Calculated properties

We ran PBEsol on AlAs2In2Sb (space group Imm2) and found that its shear modulus (Hill average) is 27.07 GPa, its Young's modulus (Hill average) is 69.69 GPa, its Poisson's ratio (Hill average) is 0.287, its Vickers hardness (empirical estimate) is 4.087 GPa, its longitudinal speed of sound in a polycrystal is 4.195 km/s and its transverse speed of sound in a polycrystal is 2.292 km/s. We ran PBEsol on AsO6ScTi2 (space group R3) and found that its volume is 11.4 Å³/atom. When Ge4HfO8Sn (space group P2/m) is calculated with DD-RSH-CAM, the calculated widest gap near the Fermi level is 3.038 eV and the calculated gap between filled and empty levels is 3.038 eV. When Ba2F2Se3Sn (space group Pnma) is calculated with r2SCAN+rVV10, the rms displacement along one axis at 298 K (Ba) is 0.098 Å, the rms displacement along one axis at 298 K (Sn) is 0.103 Å, the rms displacement along one axis at 298 K (Se) is 0.111 Å and the rms displacement along one axis at 298 K (F) is 0.115 Å. When Br2Cl2MnNa2 (space group Cmmm) is calculated with r2SCAN+U+rVV10, the energy above hull is 1 meV/atom and the density is 3.14 g/cm³. When C14 Cr2Ti (space group P63/mmc) (-1% biaxial strain in the (0001) plane) is calculated with MS1, the density of states within about 0.4 eV of the Fermi level is 0.727 states/eV per atom, the energy relative to the unstrained cell is 2.896 meV/atom and the mean in-plane stress, positive in tension is -3.207 GPa. We ran r2SCAN+rVV10 on Hg2I6In2Th (space group C2/m) and found that its formation energy is -0.73 eV/atom. We ran r2SCAN on a neutral Al vacancy in Al8SiO14 (space group Pmc21) (site 2a at 0 0.06 0.13, Al-rich) and found that its formation energy is 10.89 eV. When F6K3Rh (space group C2/m) is calculated with r2SCAN, the distance to the next valence band is 0.00 eV. We ran HSE06 on the (110) facet of AsCdGeP (space group I212121) (P-terminated, with CdGe beneath, from the bulk band edges) and found that its surface electron affinity is 4.31 eV. We ran r2SCAN+U on CaLaFeTiO6 (space group Pc) (at 600 K) and found that its median free path (heat carriers) is 14 nm, its median speed (heat carriers) is 3.4 km/s and its median lifetime (heat carriers) is 3.9 ps. We ran r2SCAN with HSE06 band edges on the Pt2Si/Si (100) metal-semiconductor junction, with Te segregation (remark: this method failed its lab check) and found that its electron barrier is 0.58 eV and its hole barrier is 0.54 eV.